compound, space group, case, theory, result
AgNi3Cu2, P-3m1, -, DFT-PBEsol, bulk modulus 185 GPa
Ca4PtN, C2/c, -, DFT (r2SCAN), colour CIELAB (L*) 61; colour CIELAB (a*) 7; colour CIELAB (b*) 6; colour CIELAB (C*) 9
Co2FeNiS6, R3, -0.75% uniaxial deformation along [0001], DFT-PBEsol, lattice constant a 5.646 Å; lattice constant c 14.69 Å; density 5.216 g/cm³; mean distance to the nearest neighbour 2.183 Å; shortest distance from Co to its first shell of neighbours 2.175 Å; longest distance from Co to its first shell of neighbours 2.270 Å
Mg3CrN3, P6_3/mmc, -, hybrid DFT (HSE06), calculated band gap 1.63 eV